Simulation summary

CoPt6Ni5 [Cmmm, no. 65] by PBEsol+DMFT → Sommerfeld coefficient γ 98.62 mJ/(mol K²)
Ba3Bi2PaO9 [P-3m1] by r²SCAN → formation energy relative to the convex hull 56 meV per atom, cohesive energy Ec 5.43 eV/atom, total density of states (TDOS) at EF 0.14 per eV per atom, band-structure Sommerfeld coefficient γ_band 5.1 mJ/(mol K²), mass density 7.62 g cm⁻³, formation enthalpy with spin-orbit coupling -2.536 eV/atom
NiGaTe [R-3m, no. 166] by r²SCAN+rVV10 → formation energy relative to the convex hull 35 meV per atom, cohesive energy Ec 3.81 eV/atom, total density of states (TDOS) at EF 0.36 per eV per atom, band-structure Sommerfeld coefficient γ_band 2.58 mJ/(mol K²), mass density 7.39 g cm⁻³, formation enthalpy with spin-orbit coupling -0.325 eV/atom
Ba5V3O12Cl [P63/m, no. 176] by r²SCAN → phonon contribution to the entropy (T = 50 K) 65 J/(mol K), phonon contribution to the entropy (T = 100 K) 191 J/(mol K), phonon contribution to the entropy (T = 200 K) 399 J/(mol K), phonon contribution to the entropy (T = 298 K) 554 J/(mol K), phonon contribution to the entropy (T = 600 K) 872 J/(mol K), phonon contribution to the entropy (T = 1000 K) 1128 J/(mol K)